Q: What does DFT (PBEsol) give for L12 PtFe3 in #221?
A: The cell volume (Z = 1) is 49.51 Å³.

Task: estimate the revPBE+D3(BJ) result for PbGeAs2 in #160.
Answer: cell volume (hexagonal axes) 348.9 Å³ and number of atoms in the cell 12

Task: estimate the r2SCAN+rVV10 result for Bi2SnSb in #166.
Answer: cell volume (hexagonal axes) 374.4 Å³ and number of atoms in the cell 12

Task: estimate the rVV10 result for C16H4F6P2Te2 in #2.
Answer: cell volume 400.9 Å³, number of atoms in the cell 30 and volume per atom 13.36 Å³

Q: What does r2SCAN+rVV10 give for rocksalt PbTe?
A: The cell volume is 274.5 Å³, the number of atoms in the cell is 8 and the volume per atom is 34.31 Å³.

Task: estimate the SevenNet-l3i5+D3(BJ) (machine-learned potential) result for Al2InScO6 in #164.
Answer: cell volume 107.2 Å³ and number of atoms in the cell 10

Task: estimate the PET-OMat-S+D3(BJ) (machine-learned potential) result for ZnIn3SbTe4 in P1.
Answer: cell volume 301.2 Å³, number of atoms in the cell 9 and volume per atom 33.47 Å³

Task: estimate the DFT (r2SCAN) result for Li2KF3 in #71.
Answer: cell volume 136.5 Å³, number of atoms in the cell 12 and volume per atom 11.38 Å³

Q: What does PBE0 give for GaInCuAuSe4 in #82?
A: The cell volume (16 atoms) is 394.3 Å³.

Task: estimate the r2SCAN+rVV10 result for Au2SrGeSe4 in #20.
Answer: cell volume (32 atoms) 817.3 Å³ and volume per atom 25.54 Å³

Task: estimate the DFT (r2SCAN) result for Mg3ZnSr3Si2 in #189.
Answer: cell volume 235.1 Å³ and number of atoms in the cell 9

Task: estimate the DFT (r2SCAN) result for NiGa2 in P-3m1.
Answer: cell volume (3 atoms) 41.81 Å³

Q: What does DFT (PBEsol) give for ZnWSe4 in P2/c?
A: The cell volume is 262.6 Å³ and the number of formula units Z is 2.

Task: estimate the r2SCAN+SOC result for InCu2Mg in #123.
Answer: cell volume 63.01 Å³ and number of formula units Z 1

Task: estimate the r2SCAN+rVV10 result for GaBNAs in #38.
Answer: cell volume (8 atoms) 130.8 Å³ and volume per atom 16.35 Å³

Task: estimate the PET-OMAD-S (machine-learned potential) result for alpha-MoB.
Answer: cell volume 162.6 Å³, number of formula units Z 8 and volume per atom 10.17 Å³